When SrZn2O3 (Immm) is calculated with GGA-PBEsol, the cell volume V (12 atoms) is 146.2 Å³.

When TiAuAl (Immm) is calculated with EAM (force field), the conventional cell volume is 215.7 Å³ and the number of formula units Z is 4.

We ran r²SCAN+SOC on PbSnS3 (Cmcm) and found that its cell volume is 476.6 Å³, its number of atoms in the cell is 20 and its volume per atom is 23.83 Å³.

We ran GGA-PBEsol on Sc2InF7 (Cmmm) and found that its cell volume is 283.7 Å³ and its number of atoms in the cell is 20.

We ran r²SCAN on In3GaP3As (Amm2) and found that its volume of the conventional unit cell is 399.7 Å³ and its number of formula units Z is 2.

We ran GGA-PBE on TaWCN (R3m) and found that its volume of the unit cell (hexagonal axes) is 131.2 Å³ and its number of atoms in the cell is 12.

We ran HSE on Sr2AuGa (Amm2) and found that its cell volume (8 atoms) is 250.7 Å³ and its volume per atom is 31.33 Å³.

We ran PET-OMat-S (machine-learned potential) on URuSb2 (P4/nmm) and found that its unit cell volume is 176.4 Å³, its number of atoms in the cell is 8 and its volume per atom is 22.05 Å³.

When Ca5Pt3 (P63/mcm) is calculated with r²SCAN, the unit cell volume is 398.9 Å³ and the number of formula units Z is 2.

We ran rev-vdW-DF2 on TiNi4 (I4/m) and found that its unit-cell volume is 114.2 Å³ and its number of atoms in the cell is 10.

We ran SevenNet-0 (machine-learned potential) on In2O3 (P-4m2) and found that its cell volume is 73.02 Å³ and its number of formula units Z is 1.

We ran GGA-PBE on BaSrHf2O6 (I-42m) and found that its conventional cell volume is 289.0 Å³ and its number of atoms in the cell is 20.

We ran r²SCAN on LiAgFeNbO5 (C2) and found that its unit-cell volume is 874.1 Å³ and its number of atoms in the cell is 72.

When PtIn12V3O28 (P1) is calculated with r²SCAN, the unit cell volume is 524.9 Å³ and the number of formula units Z is 1.

We ran r²SCAN on Mn2FeIr4Ga (I4/mmm) and found that its unit cell volume is 221.0 Å³ and its number of formula units Z is 2.

We ran HISS on MoTiAl2 (P4/mmm) and found that its unit cell volume is 60.77 Å³ and its number of atoms in the cell is 4.